Calculated properties

Within SevenNet-0 (machine-learned potential), ordered Ta₀.₅Nb₀.₅W [Fm-3m, cubic] is found to have a unit-cell volume (16 atoms) of 273.3 Å³. AlGaLuN₃ [Imm2, orthorhombic] was studied in DFT-PBE, where its unit-cell volume (12 atoms) equals 128.5 Å³. Within PET-OMAD-S (machine-learned potential), AsNa₃Se₃ [P2₁3, cubic] is found to have a unit-cell volume of 687.6 Å³ and a number of atoms in the cell of 28. Br₂Fe₂S [Pc, monoclinic] was studied in r2SCAN+rVV10, where its unit-cell volume equals 223.8 Å³ and its number of formula units Z equals 2.